First-principles data

Zn2Sn2Sb3As in C2 / r²SCAN+rVV10 / V_zz at the As nucleus: -15.4 ×10²¹ V/m² / EFG asymmetry (As): 0.64 / As NQCC (absolute value): 116 MHz / max. NQR freq. (As): 61.9 MHz
stibnite (Sb₂S₃), Cl_S center, site 4c at 0.38 0.25 0.56, in the growth that favours it most / r²SCAN+rVV10 with HSE06 band edges / ΔE_f(q = +1) with the Fermi energy at the VBM: -0.82 eV / ΔE_f(q = 0) with the Fermi energy at the VBM: 0.91 eV / ΔE_f(q = -1) with the Fermi energy at the VBM: 2.00 eV
AlMgY₂ in #225 / r2SCAN / elastic stiffness C11: 82.7 GPa / elastic stiffness C12: 43.9 GPa / elastic stiffness C44: 63.5 GPa
InTiSi in #63 / HSE12 / DOS within ~0.2 eV of E_F: 0.288 states/eV per atom
Ir₄Si₅ in #11, electrons / r²SCAN + SOC (remark: The undoped crystal's own electrons and holes change the coefficient by 10 μV/K or more up to 10²¹ per cm³ at 300 K, up to 10²¹ at 600 K and up to 10²¹ at 900 K, and the second set's often at heavier doping and lower temperature too. Those values hang on the overlap, and on giving electrons and holes the same relaxation time. HSE06 gives these bands no gap) / S (600 K, doping 1e+18 cm⁻³): -3 μV K⁻¹ / S (600 K, doping 1e+19 cm⁻³): -3 μV K⁻¹ / S (600 K, doping 1e+20 cm⁻³): -3 μV K⁻¹ / S (600 K, doping 1e+21 cm⁻³): -1 μV K⁻¹
La₃O₄At in #123 / r2SCAN / electron density-of-states effective mass: 1.4 m0 / effective density of states for electrons at room temperature: 4.1e+19 cm^-3 / E_CB2 − E_CB1: 0.84 eV / effective mass (holes): 2.8 m0 / density of states effective mass of holes: 5.9 m0 / hole effective density of states (Nv) at room temperature: 3.6e+20 cm^-3
La2NiZnGe4 in Amm2 / r2SCAN / elastic stiffness C11: 136 GPa / elastic stiffness C12: 54.5 GPa / elastic stiffness C13: 72.5 GPa / elastic stiffness C22: 133 GPa / elastic stiffness C23: 59.5 GPa / elastic stiffness C33: 161 GPa
P4/nmm NdSF(001) on Fm-3m MgO(100) / r²SCAN+rVV10 with HSE06 band edges (remark: 4f levels left out) / hole barrier from NdSF into MgO: -0.34 eV / electron barrier from MgO into NdSF: -4.97 eV
Al₅CuRh₆ in #65 / r2SCAN / mean Bader effective charge Q_B of Rh: -1.76 e / mean Bader effective charge Q_B of Cu: 0.16 e / mean Bader effective charge Q_B of Al: 2.08 e
Bi₂NiLa in #129 / r²SCAN+rVV10 / heat of formation: -0.64 eV per atom
W₈Ti in #139 / r2SCAN / shear modulus G: 145 GPa / Young's modulus of elasticity: 373 GPa / Poisson's ratio: 0.29 / crystallographic density D_x: 17.7 g cm⁻³ / hydrostatic bulk modulus: 293 GPa / universal anisotropy index A^U: 0.04
crystalline Ir in contact with ZrO₂ / r2SCAN (remark: a learned potential made the glass; this method failed its lab check) / eWF: 5.012 eV